Simulation summary

r2SCAN+rVV10 with HSE06 band edges predicts that Fm-3m magnesium silicide (110) on an I-42d silver indium telluride (110) substrate has a VBO (Mg2Si − AgInTe2) of 0.42 eV and a CBO (Mg2Si − AgInTe2) of 0.16 eV. DFT-r2SCAN predicts that hexagonal Cl6NbO4Pr3 [P63/m] has a volume per atom of 20.2 Å3/atom. DFT-r2SCAN predicts that Sr2Ag4InGe3 [P-4m2] has a spectral width of the hyperbolic regime of 0.00 eV and an interband ε_2 averaged over 800–2500 nm of 31. r2SCAN+rVV10 with HSE06 band edges gives aluminum at the magnesium position (Al(Mg)) in trigonal In2Mg2Se5 [P-3m1] (in the growth that favours it most) a formation energy at the VBM for charge state +1 of -1.03 eV and a formation energy at the VBM for charge state 0 of 0.40 eV.